{"formula": "largely disordered Pt₃La gate electrode on amorphous Al₂O₃, with 4.5 interfacial O atoms per nm²", "xc": "r2SCAN with HSE06 band edges", "remark": "a learned potential made the glass; doubtful", "p-type barrier height [eV]": 3.503}